Simulation summary

Formula  Symmetry  Functional  Result
Pb5Sn2S5Se2  R3m  DFT (r2SCAN)  unit-cell volume (hexagonal axes) 1127 Å³; number of atoms in the cell 42
CsCl-type cesium auride  -  PET-OMAD-S+D3(BJ) (machine-learned potential)  unit-cell volume 64.98 Å³; number of atoms in the cell 2
LiGa3  Pm-3m  PBEsol+D3(BJ)  unit-cell volume (Z = 1) 61.43 Å³
SrMg$_3$Ge$_8$O$_{20}$  No. 6  MACE-MPA-0 (machine-learned potential)  unit-cell volume (32 atoms) 348.0 Å³
LiGaSTe  No. 9  DFT (r2SCAN)  unit-cell volume 394.5 Å³; number of atoms in the cell 16; volume per atom 24.66 Å³
BTaC$_2$  No. 186  RPBE  unit-cell volume 86.34 Å³; number of atoms in the cell 8; volume per atom 10.79 Å³
Ag3PSe4  Pmn21  DFT (r2SCAN)  unit-cell volume (16 atoms) 390.1 Å³
Rb$_2$SeCl$_4$I$_2$  No. 139  DFT (PBEsol)  unit-cell volume 572.8 Å³; number of formula units Z 2
InCu7O4  C2/m  MACE-MPA-0 (machine-learned potential)  unit-cell volume (Z = 2) 346.5 Å³
CsIr$_4$Al$_2$Ge$_2$  No. 123  DFT (r2SCAN)  unit-cell volume (9 atoms) 176.7 Å³; volume per atom 19.63 Å³
Se$_2$S$_7$  No. 5  r²SCAN+rVV10  unit-cell volume (54 atoms) 1611 Å³
CuHg$_2$ScSe$_4$  No. 82  DFT (PBEsol)  unit-cell volume 415.8 Å³; number of atoms in the cell 16; volume per atom 25.99 Å³
Pb3HgSnS5  I4mm  PET-OMAD-S (machine-learned potential)  unit-cell volume (20 atoms) 487.3 Å³
ScLaSi$_2$  No. 38  DFT (r2SCAN)  unit-cell volume 179.3 Å³; number of atoms in the cell 8
yttrium orthovanadate  No. 141  hybrid DFT (HSE06)  unit-cell volume (Z = 4) 317.8 Å³
rock salt magnesium oxide  -  PW91  unit-cell volume 78.30 Å³; number of formula units Z 4